Simulation summary

Calculations on Al₅Ga (Cmmm, no. 65) with r2SCAN+D3(BJ) yield a density of states within about 0.2 eV of the Fermi level of 0.374 states/eV per atom.

With r²SCAN, we obtain for a (010)-oriented La₃BiO₃ surface (C2/m, no. 12) (outermost layer La₃BiO₃, subsurface La₃BiO₃) a surface energy of 1.01 J/m².